First-principles data

InSc3N4 [R3m], +3.6% biaxial strain in the (0001) plane, other dimensions held by GW (G0W0 from r2SCAN) -> computed E$_{g}$ 2.38 eV
Y6MnSn2 [P-62m] by r²SCAN -> computed E$_{g}$ 0.00 eV
MgPt3O6 [Cmmm] by HSE -> computed E$_{g}$ 1.33 eV
Sr$_{2}$Cu$_{2}$In [Immm, no. 71] by GGA-PBEsol -> computed E$_{g}$ 0.00 eV
ZrPdGe$_{2}$ [P4/nmm, no. 129], on the lattice of ZrAuGe2 by HSE -> computed E$_{g}$ 0.00 eV
Fe$_{3}$IrN [Pm$\bar{3}$m, no. 221] by HSE -> computed E$_{g}$ 0.00 eV
Rb$_{2}$ClBr [P4/mmm, no. 123] by PBEsol+D3(BJ) -> computed E$_{g}$ 4.74 eV
LaPt$_{3}$Sb [I4mm, no. 107] by r²SCAN -> computed E$_{g}$ 0.00 eV